Simulation summary

Nb$_2$V$_3$Cr (space group R-3m) by r2SCAN meta-GGA -> interband contribution to ε$_2$ at 0.5 eV 63, interband contribution to ε$_2$ at 0.75 eV 45, interband contribution to ε$_2$ at 1 eV 42, interband contribution to ε$_2$ at 1.25 eV 45, interband contribution to ε$_2$ at 1.5 eV 44, interband contribution to ε$_2$ at 2 eV 37
La$_3$Mg$_7$Ga$_4$ (space group C2/m) by r2SCAN meta-GGA -> interband contribution to ε$_2$ at 0.5 eV 66, interband contribution to ε$_2$ at 0.75 eV 43, interband contribution to ε$_2$ at 1 eV 41, interband contribution to ε$_2$ at 1.25 eV 36, interband contribution to ε$_2$ at 1.5 eV 28, interband contribution to ε$_2$ at 2 eV 21
WCr$_4$Ga (space group F-43m) by r2SCAN meta-GGA -> interband contribution to ε$_2$ at 3 eV 22, interband contribution to ε$_2$ at 5 eV 18
Sc$_6$Ru$_2$Bi (space group Immm) by r2SCAN meta-GGA -> interband contribution to ε$_2$ at 3 eV 17, interband contribution to ε$_2$ at 5 eV 8.0
MgAu$_4$Zn$_2$In (space group R-3m) by r2SCAN meta-GGA -> interband contribution to ε$_2$ at 0.5 eV 72, interband contribution to ε$_2$ at 0.75 eV 34, interband contribution to ε$_2$ at 1 eV 32, interband contribution to ε$_2$ at 1.25 eV 30, interband contribution to ε$_2$ at 1.5 eV 26, interband contribution to ε$_2$ at 2 eV 21
BaPt$_4$Al$_6$ (space group P-6m2) by r2SCAN meta-GGA -> interband contribution to ε$_2$ at 0.5 eV 94, interband contribution to ε$_2$ at 0.75 eV 73, interband contribution to ε$_2$ at 1 eV 47, interband contribution to ε$_2$ at 1.25 eV 24, interband contribution to ε$_2$ at 1.5 eV 20, interband contribution to ε$_2$ at 2 eV 13
ZnTe$_5$ (space group Cmmm) by r2SCAN+rVV10 -> interband contribution to ε$_2$ at 3 eV 6.4, interband contribution to ε$_2$ at 5 eV 4.1
RuPtP (space group Pnma) by r2SCAN meta-GGA -> interband contribution to ε$_2$ at 0.5 eV 46, interband contribution to ε$_2$ at 0.75 eV 43, interband contribution to ε$_2$ at 1 eV 33, interband contribution to ε$_2$ at 1.25 eV 22, interband contribution to ε$_2$ at 1.5 eV 20, interband contribution to ε$_2$ at 2 eV 21
Ta$_2$P$_5$ (space group Pnma) by r2SCAN meta-GGA -> interband contribution to ε$_2$ at 3 eV 16, interband contribution to ε$_2$ at 5 eV 19
BaCuSn$_4$ (space group Cmcm) by r2SCAN meta-GGA -> interband contribution to ε$_2$ at 0.5 eV 147, interband contribution to ε$_2$ at 0.75 eV 81, interband contribution to ε$_2$ at 1 eV 54, interband contribution to ε$_2$ at 1.25 eV 38, interband contribution to ε$_2$ at 1.5 eV 28, interband contribution to ε$_2$ at 2 eV 19
Ta$_3$Nb$_2$Au (space group P4/mmm) by r2SCAN meta-GGA -> interband contribution to ε$_2$ at 3 eV 16, interband contribution to ε$_2$ at 5 eV 16
BaMgAu2Al (space group I-4m2) by r2SCAN meta-GGA -> interband contribution to ε$_2$ at 3 eV 6.6, interband contribution to ε$_2$ at 5 eV 5.7
La3P (space group Pnma) by r2SCAN+rVV10 -> interband contribution to ε$_2$ at 0.5 eV 96, interband contribution to ε$_2$ at 0.75 eV 56, interband contribution to ε$_2$ at 1 eV 53, interband contribution to ε$_2$ at 1.25 eV 34, interband contribution to ε$_2$ at 1.5 eV 28, interband contribution to ε$_2$ at 2 eV 17
HfTi$_2$NiRh$_2$Al$_3$ (space group Amm2) by r2SCAN meta-GGA -> interband contribution to ε$_2$ at 3 eV 17, interband contribution to ε$_2$ at 5 eV 10
CdTlSb (space group Pnma) by r2SCAN+rVV10 -> interband contribution to ε$_2$ at 3 eV 24, interband contribution to ε$_2$ at 5 eV 4.6
Y2IrSi (space group P21/m) by r2SCAN meta-GGA -> interband contribution to ε$_2$ at 3 eV 10, interband contribution to ε$_2$ at 5 eV 7.7
BaGaF$_6$ (space group R-3m) by r2SCAN meta-GGA -> interband contribution to ε$_2$ at 0.5 eV 6.0, interband contribution to ε$_2$ at 0.75 eV 3.3, interband contribution to ε$_2$ at 1 eV 2.2, interband contribution to ε$_2$ at 1.25 eV 0.81, interband contribution to ε$_2$ at 1.5 eV 0.24, interband contribution to ε$_2$ at 2 eV 0.03
SrLaIr$_2$Ga$_2$ (space group P-3m1) by r2SCAN meta-GGA -> interband contribution to ε$_2$ at 0.5 eV 37, interband contribution to ε$_2$ at 0.75 eV 30, interband contribution to ε$_2$ at 1 eV 29, interband contribution to ε$_2$ at 1.25 eV 30, interband contribution to ε$_2$ at 1.5 eV 25, interband contribution to ε$_2$ at 2 eV 19
CaZn$_3$Al$_4$ (space group P4/mmm) by r2SCAN meta-GGA -> interband contribution to ε$_2$ at 0.5 eV 45, interband contribution to ε$_2$ at 0.75 eV 37, interband contribution to ε$_2$ at 1 eV 30, interband contribution to ε$_2$ at 1.25 eV 22, interband contribution to ε$_2$ at 1.5 eV 19, interband contribution to ε$_2$ at 2 eV 27
AcAlIO$_6$ (space group P312) by r2SCAN meta-GGA -> interband contribution to ε$_2$ at 3 eV 0.32, interband contribution to ε$_2$ at 5 eV 0.30
SrY$_4$S$_6$ (space group Cmcm) by r2SCAN meta-GGA -> interband contribution to ε$_2$ at 0.5 eV 5.5, interband contribution to ε$_2$ at 0.75 eV 3.7, interband contribution to ε$_2$ at 1 eV 5.0, interband contribution to ε$_2$ at 1.25 eV 5.2, interband contribution to ε$_2$ at 1.5 eV 2.7, interband contribution to ε$_2$ at 2 eV 3.7
La$_3$Zn$_3$Ga$_8$ (space group C2/m) by r2SCAN meta-GGA -> interband contribution to ε$_2$ at 3 eV 17, interband contribution to ε$_2$ at 5 eV 6.9
Sr$_2$CuSn$_6$ (space group Amm2) by r2SCAN meta-GGA -> interband contribution to ε$_2$ at 0.5 eV 67, interband contribution to ε$_2$ at 0.75 eV 30, interband contribution to ε$_2$ at 1 eV 34, interband contribution to ε$_2$ at 1.25 eV 26, interband contribution to ε$_2$ at 1.5 eV 19, interband contribution to ε$_2$ at 2 eV 17
ScRu2Si (space group Cmcm) by r2SCAN meta-GGA -> interband contribution to ε$_2$ at 3 eV 17, interband contribution to ε$_2$ at 5 eV 10
Sr$_2$Ru$_2$Ge$_2$N (space group C2/m) by r2SCAN meta-GGA -> interband contribution to ε$_2$ at 0.5 eV 34, interband contribution to ε$_2$ at 0.75 eV 22, interband contribution to ε$_2$ at 1 eV 19, interband contribution to ε$_2$ at 1.25 eV 17, interband contribution to ε$_2$ at 1.5 eV 15, interband contribution to ε$_2$ at 2 eV 17
Zr$_6$AlN (space group R-3) by r2SCAN meta-GGA -> interband contribution to ε$_2$ at 3 eV 16, interband contribution to ε$_2$ at 5 eV 7.7
Pt$_2$ZnGa$_3$ (space group Pmc2$_1$) by r2SCAN meta-GGA -> interband contribution to ε$_2$ at 3 eV 17, interband contribution to ε$_2$ at 5 eV 8.6
Hf3ZrCo2 (space group Pmc21) by r2SCAN meta-GGA -> interband contribution to ε$_2$ at 3 eV 20, interband contribution to ε$_2$ at 5 eV 10
YbPt3Ga2 (space group P6/mmm) by r2SCAN meta-GGA -> interband contribution to ε$_2$ at 3 eV 6.1, interband contribution to ε$_2$ at 5 eV 5.4
CaHfTiIr2 (space group I-4m2, tetragonal) by r2SCAN meta-GGA -> interband contribution to ε$_2$ at 3 eV 11, interband contribution to ε$_2$ at 5 eV 10
LaNi$_4$Cu (space group Cmmm) by r2SCAN meta-GGA -> interband contribution to ε$_2$ at 3 eV 11, interband contribution to ε$_2$ at 5 eV 7.7
Cu$_5$AuZn$_2$ (space group Pbam) by r2SCAN meta-GGA -> interband contribution to ε$_2$ at 0.5 eV 120, interband contribution to ε$_2$ at 0.75 eV 32, interband contribution to ε$_2$ at 1 eV 14, interband contribution to ε$_2$ at 1.25 eV 7.4, interband contribution to ε$_2$ at 1.5 eV 4.6, interband contribution to ε$_2$ at 2 eV 4.5